DFT results

r2SCAN+U gives CdFe4V2O12 in R3m a shear elastic modulus of 40 GPa and a Young's modulus of 111 GPa.

r2SCAN meta-GGA gives tetragonal B$_2$H$_8$Mn in I4$_1$/acd a shear elastic modulus of 12.8 GPa, a Young's modulus of 33.7 GPa, a Poisson's ratio (μ) of 0.32, a calculated density of 1.59 g/cm³, a bulk modulus B of 30.0 GPa and an A^U of 0.88.

r2SCAN meta-GGA predicts that monoclinic AgCsTe$_2$ in C2/m has a shear elastic modulus of 8 GPa and a Young's modulus of 21 GPa.

r2SCAN meta-GGA gives hexagonal LaMgPt in P$\bar{6}$2m a shear elastic modulus of 25.1 GPa, a Young's modulus of 67.8 GPa, a Poisson's ratio (μ) of 0.35, a calculated density of 8.43 g/cm³, a bulk modulus B of 75.0 GPa and an A^U of 0.29.

r2SCAN meta-GGA gives Y4Ir3 in R-3m a shear elastic modulus of 43.9 GPa, a Young's modulus of 116 GPa, a Poisson's ratio (μ) of 0.32, a calculated density of 9.86 g/cm³, a bulk modulus B of 108 GPa and an A^U of 0.74.

r2SCAN meta-GGA gives monoclinic CNbTa$_3$ in C2/m a shear elastic modulus of 84.6 GPa, a Young's modulus of 225 GPa, a Poisson's ratio (μ) of 0.33, a calculated density of 13.8 g/cm³, a bulk modulus B of 218 GPa and an A^U of 0.55.

r2SCAN meta-GGA gives ThCr2Si2-type Co$_2$P$_2$Sr in I4/mmm a shear elastic modulus of 52 GPa and a Young's modulus of 131 GPa.

r2SCAN+rVV10 gives triclinic RaSn$_{12}$Te$_{13}$ in P1 a shear elastic modulus of 17 GPa and a Young's modulus of 43 GPa.

r2SCAN meta-GGA gives monoclinic Cu$_3$NbO$_{16}$P$_4$ in Pm a shear elastic modulus of 39.7 GPa, a Young's modulus of 92.9 GPa, a Poisson's ratio (μ) of 0.17, a calculated density of 3.94 g/cm³, a bulk modulus B of 46.6 GPa and an A^U of 1.4.

r2SCAN meta-GGA gives TiW in Amm2 a shear elastic modulus of 74.1 GPa, a Young's modulus of 198 GPa, a Poisson's ratio (μ) of 0.34, a calculated density of 12 g/cm³ and an A^U of 0.03.

r2SCAN meta-GGA gives tetragonal Nb$_2$Si$_2$Ta in P4/mbm a shear elastic modulus of 127 GPa, a Young's modulus of 318 GPa, a Poisson's ratio (μ) of 0.25, a calculated density of 8.91 g/cm³, a bulk modulus B of 210 GPa and an A^U of 0.08.

r2SCAN+U gives monoclinic CoF$_6$Y in C2 a shear elastic modulus of 17.9 GPa, a Young's modulus of 47.4 GPa, a Poisson's ratio (μ) of 0.33, a calculated density of 3.92 g/cm³, a bulk modulus B of 42.6 GPa and an A^U of 17.

r2SCAN meta-GGA predicts that Sc2CrHfS6 in R3 has a shear elastic modulus of 36.3 GPa, a Young's modulus of 94.9 GPa, a Poisson's ratio (μ) of 0.31, a calculated density of 4.14 g/cm³, a bulk modulus B of 82.4 GPa and an A^U of 0.07.

r2SCAN meta-GGA predicts that tetragonal Ba$_4$BiLaSe$_4$ in I4/m has a shear elastic modulus of 23 GPa and a Young's modulus of 59 GPa.

r2SCAN+rVV10 gives Cs5SiAs3 in Pnma a shear elastic modulus of 8.3 GPa, a Young's modulus of 21.6 GPa, a Poisson's ratio (μ) of 0.30, a calculated density of 4.47 g/cm³, a bulk modulus B of 17.5 GPa and an A^U of 0.33.

r2SCAN meta-GGA predicts that orthorhombic NbSnTi$_2$ in Cmcm has a shear elastic modulus of 60.8 GPa, a Young's modulus of 159 GPa, a Poisson's ratio (μ) of 0.31, a calculated density of 7.09 g/cm³, a bulk modulus B of 137 GPa and an A^U of 0.17.

r2SCAN meta-GGA gives CdPt3O6 in Cmmm a shear elastic modulus of 77.1 GPa, a Young's modulus of 207 GPa, a Poisson's ratio (μ) of 0.34, a calculated density of 11.2 g/cm³, a bulk modulus B of 218 GPa and an A^U of 0.83.

r2SCAN meta-GGA gives L10 HgPd a shear elastic modulus of 37 GPa and a Young's modulus of 100 GPa.

r2SCAN meta-GGA predicts that orthorhombic Al$_3$Co in Cmcm has a shear elastic modulus of 85.4 GPa, a Young's modulus of 209 GPa, a Poisson's ratio (μ) of 0.22, a calculated density of 4.26 g/cm³, a bulk modulus B of 123 GPa and an A^U of 0.46.

r2SCAN+rVV10 gives orthorhombic AsCuTe in Pnma a shear elastic modulus of 23 GPa and a Young's modulus of 61 GPa.

r2SCAN+rVV10 gives hexagonal NaPt$_2$Se$_3$ in P6$_3$mc a shear elastic modulus of 19 GPa and a Young's modulus of 49 GPa.

DFT (PBEsol) gives rhombohedral Ge$_2$ScTe$_2$ in R$\bar{3}$m a shear elastic modulus of 18 GPa and a Young's modulus of 45 GPa.

r2SCAN+rVV10 gives BP4S3Br3 in P21/m a shear elastic modulus of 8.7 GPa, a Young's modulus of 21.3 GPa, a Poisson's ratio (μ) of 0.22, a calculated density of 2.82 g/cm³, a bulk modulus B of 12.3 GPa and an A^U of 0.51.

r2SCAN meta-GGA gives tetragonal NiPt$_4$Rh$_3$ in I4/mmm a shear elastic modulus of 107 GPa, a Young's modulus of 281 GPa, a Poisson's ratio (μ) of 0.31, a calculated density of 16.7 g/cm³, a bulk modulus B of 250 GPa and an A^U of 0.30.

r2SCAN meta-GGA gives rhombohedral Cu$_2$SrZn in R$\bar{3}$m a shear elastic modulus of 24.0 GPa, a Young's modulus of 63.2 GPa, a Poisson's ratio (μ) of 0.31, a calculated density of 5.65 g/cm³, a bulk modulus B of 54.5 GPa and an A^U of 2.0.

r2SCAN meta-GGA predicts that tetragonal SiTiZr in I4/mmm has a shear elastic modulus of 78.9 GPa, a Young's modulus of 198 GPa, a Poisson's ratio (μ) of 0.25, a calculated density of 5.22 g/cm³, a bulk modulus B of 134 GPa and an A^U of 1.9.

r2SCAN meta-GGA gives rhombohedral BiSc$_2$Se in R3m a shear elastic modulus of 42.6 GPa, a Young's modulus of 107 GPa, a Poisson's ratio (μ) of 0.25, a calculated density of 6.61 g/cm³, a bulk modulus B of 70.9 GPa and an A^U of 0.14.

r2SCAN meta-GGA predicts that orthorhombic GaSY$_2$ in Cmcm has a shear elastic modulus of 54 GPa and a Young's modulus of 134 GPa.

r2SCAN+rVV10 predicts that Ruddlesden–Popper Ba$_3$Hf$_2$S$_7$ in I4/mmm has a shear elastic modulus of 37.0 GPa, a Young's modulus of 94.3 GPa, a Poisson's ratio (μ) of 0.27, a calculated density of 5.26 g/cm³, a bulk modulus B of 69.5 GPa and an A^U of 0.54.